First-principles data

With r²SCAN, we obtain for In at the Ga position neighboring a Ga vacancy in AsGa (remark: In_Ga–v_Ga can rearrange into a lower defect; v_Ga can rearrange into a lower defect) a pairing energy for In_Ga⁰ + V_Ga⁻¹ ⇌ (In_Ga-V_Ga)⁻¹ (energy released on pairing) of 0.09 eV, a pairing energy for In_Ga⁰ + V_Ga⁻² ⇌ (In_Ga-V_Ga)⁻² (energy released on pairing) of 0.13 eV and a pairing energy for In_Ga⁰ + V_Ga⁻³ ⇌ (In_Ga-V_Ga)⁻³ (energy released on pairing) of 0.07 eV. With r²SCAN+U and HSE06, we obtain for Co₃O₆Te (space group #146) an elastic constant C11 of 290 GPa, an elastic constant C12 of 152 GPa, an elastic constant C13 of 107 GPa, an elastic constant C33 of 239 GPa, an elastic constant C44 of 53.4 GPa and an elastic constant C14 of 11.9 GPa. With r²SCAN, we obtain for Cu6CdO8 (space group Fm-3m) a crystal density of 5.39 g/cc, a ΔE vs. competing phases of 64 meV atom⁻¹, a cohesive energy (E_coh) of 3.90 eV per atom and a DOS(EF) of 0.25 per eV per atom. With MVS, we obtain for Mg at the Na position in Ba₂H₆LiNa (space group #123) (sublattice concentration 1/4) (remark: doubtful) a net spin magnetic moment per cell of 0.326 μ_B and a highest spin moment of any atom of 0.008 μ_B. Calculations on a (01-12) slab of MgNiO₃ (space group #148) (ISPIN = 1) with r²SCAN+rVV10 yield a surface formation energy of 1.65 J/m². Calculations on F₅Mo (space group #12) with r²SCAN+U+rVV10 yield a Bader partial charge averaged over Mo sites of 2.99 e and a Bader partial charge averaged over F sites of -0.60 e. Calculations on SrRhGa (space group P4/nmm) (-1.5% biaxial strain in the (001) plane) with HISS yield a frequency of the lowest Γ-point optical mode (negative values denote imaginary frequencies) of 93.73 cm⁻¹. Calculations on C₃GaInTi₄Zr (space group #160) (spin-orbit: if heavy) with r²SCAN yield an electrical resistivity due to phonon scattering at 300 K in the direction of highest conductivity (r²SCAN plus any spin-orbit coupling correction) of 11.54 μΩ cm, a r2SCAN electrical resistivity anisotropy ratio (max/min, including any SOC correction) of 11.29, a phonon-limited resistivity at 77 K from the Ziman formula (r2SCAN, including any spin-orbit correction) of 1.84 μΩ cm, a (1/ρ)(dρ/dT) of the phonon-limited resistivity at 300 K in r2SCAN with any SOC correction of 0.421 % per K, a r2SCAN Drude scattering time τ of electrons at 300 K, including any SOC correction of 24.8 fs and an unscreened plasma frequency (r2SCAN, spin-orbit corrected where applicable) of 3.45 eV. With r²SCAN, we obtain for Au6InAl (space group C2/m) an absorption cross section per unit volume of a small sphere in water from 400 to 700 nm of 21 μm²/μm³ and an absorption cross section per unit volume of a small sphere in water from 700 to 1350 nm of 2.4 μm²/μm³. With r²SCAN, we obtain for ScPtCd (space group Cmcm) a bulk elastic modulus of 115 GPa. With r²SCAN, we obtain for As₂BaCu₂O₈ (space group #2) a shortest As–O bond length of 1.69 Å, a shortest Cu–O bond length of 1.89 Å and a shortest Ba–O bond length of 2.78 Å. With rev-vdW-DF2, we obtain for GaNiO₃ (space group #194) (-1% equibiaxial strain in (11-20)) a magnetic moment of 0.20 μ_B/atom.